compound & symmetry & functional & volume of the conventional unit cell [Å³] & number of atoms in the cell \\
\hline
rock-salt rubidium iodide & #225 & r²SCAN & 405.2 & 8 \\